We ran r2SCAN with HSE06 band edges on TaB2 on AlN(10-10) (remark: this method failed its lab check) and found that its ΦBn is 2.43 eV and its ΦBp is 3.18 eV.
When Fm-3m TiN(100) on R-3m RbLuS2(10-14) is calculated with r2SCAN+rVV10 with HSE06 band edges (remark: this method failed a lab check: a barrier's change between two metals on one substrate), the ΦBn is 0.615 eV and the ΦBp is 2.62 eV.
We ran r2SCAN+rVV10 with HSE06 band edges on FeGa3(001) [P42/mnm] contacted by ScAl3(100) [Pm-3m] (remark: this method failed a lab check: a barrier's change between two metals on one substrate) and found that its ΦBn is 0.57 eV and its ΦBp is 0.35 eV.
We ran r2SCAN with HSE06 band edges on Hf2Ni on top of GaN(10-10) (remark: this method failed its lab check) and found that its ΦBn is 0.57 eV and its ΦBp is 2.59 eV.
When KPrTe2(10-14) [R-3m] contacted by Au(110) [Fm-3m] is calculated with r2SCAN+rVV10 with HSE06 band edges (remark: this method failed a lab check: a barrier's change between two metals on one substrate; 4f levels left out), the ΦBn is 0.534 eV and the ΦBp is 1.07 eV.
When CaF2(110) (fluorite structure) covered by Re(0001) is calculated with r2SCAN+rVV10 with HSE06 band edges, the ΦBn is 3.99 eV.
When LiTa3O8(110) [C2/c] contacted by W(110) [Im-3m] is calculated with r2SCAN+rVV10 with HSE06 band edges (remark: this method failed a lab check: a barrier's change between two metals on one substrate), the ΦBn is 0.595 eV and the ΦBp is 4.31 eV.
When the interface between a-Si0.8Y0.2O1.38N0.35 and GaN is calculated with r2SCAN with hybrid band edges (remark: a learned potential made the glass; this method failed a lab check: barrier for electrons), the electron barrier from GaN into Si0.8Y0.2O1.38N0.35 is 3.357 eV.